First-principles data

We ran r2SCAN+rVV10 on triclinic C32H36N2O4S2 (space group P-1) and found that its energy above the convex hull is 149 meV per atom, its crystal binding energy relative to isolated atoms is 4.87 eV atom⁻¹ and its ρ is 1.38 g/cc. We ran DFT (r2SCAN) on monoclinic Ca5MnP4 (space group Cm) and found that its mean local plus induced spin moment per Mn atom is 4.86 μB.